hafnium indium carbide MAX phase [P63/mmc], external pressure of 16 GPa / DFT-r2SCAN / phonon-limited basal-plane resistivity at 300 K: 7.856 micro-ohm cm / ρc (phonon-limited, 300 K): 37.93 micro-ohm cm / electron-phonon coupling constant λ: 0.163 / mean free path le of conduction electrons at 300 K: 17.28 nm [measured: Hf2InC (211 MAX phase, P63/mmc) at ambient pressure: resistivity = 55 μΩ cm (300 K); Hf2InC (P63/mmc) at ambient pressure: resistivity = 19 μΩ cm (300 K)]
WVC2 [P31m], at the lattice parameters of WTiC2 / DFT-PBEsol / phonon-limited basal-plane resistivity at 300 K: 46.94 micro-ohm cm / ρc (phonon-limited, 300 K): 85.86 micro-ohm cm / electron-phonon coupling constant λ: 0.624 / mean free path le of conduction electrons at 300 K: 3.021 nm
CuZrGe [I4/mmm], on the lattice of CuTiGe / DFT-PBEsol / phonon-limited basal-plane resistivity at 300 K: 9.132 micro-ohm cm / ρc (phonon-limited, 300 K): 10.25 micro-ohm cm / electron-phonon coupling constant λ: 0.151 / mean free path le of conduction electrons at 300 K: 18.20 nm
ScTi2Al4 [I4/mmm] / DFT-r2SCAN / phonon-limited basal-plane resistivity at 300 K: 34.56 micro-ohm cm / ρc (phonon-limited, 300 K): 21.78 micro-ohm cm / electron-phonon coupling constant λ: 0.348 / mean free path le of conduction electrons at 300 K: 5.245 nm
La2CuO2 [I4/mmm], at the lattice parameters of La2ZnO2 / DFT-PBEsol (remark: doubtful) / phonon-limited basal-plane resistivity at 300 K: 49.31 micro-ohm cm / mean free path le of conduction electrons at 300 K: 4.458 nm
BaPtSn3 [I4mm] / DFT-PBEsol / phonon-limited basal-plane resistivity at 300 K: 18.77 micro-ohm cm / ρc (phonon-limited, 300 K): 26.78 micro-ohm cm / electron-phonon coupling constant λ: 0.317 / mean free path le of conduction electrons at 300 K: 10.70 nm
ScBC [P63/mmc] / DFT-r2SCAN / phonon-limited basal-plane resistivity at 300 K: 6.266 micro-ohm cm / ρc (phonon-limited, 300 K): 7.126 micro-ohm cm / electron-phonon coupling constant λ: 0.178 / mean free path le of conduction electrons at 300 K: 30.36 nm
Sc2Zr2Cu [I4/mmm] / DFT-r2SCAN (remark: doubtful) / phonon-limited basal-plane resistivity at 300 K: 100.5 micro-ohm cm / ρc (phonon-limited, 300 K): 182.0 micro-ohm cm / electron-phonon coupling constant λ: 1.631 / mean free path le of conduction electrons at 300 K: 1.361 nm
hcp indium / DFT-PBEsol / phonon-limited basal-plane resistivity at 300 K: 12.16 micro-ohm cm / ρc (phonon-limited, 300 K): 9.136 micro-ohm cm / mean free path le of conduction electrons at 300 K: 6.981 nm [measured: In (body-centred tetragonal, I4/mmm): resistivity = 8.3 μΩ cm (in the basal plane, 273 K); In (tetragonal, I4/mmm): resistivity = 8 μΩ cm (single crystal, along c, 298 K)]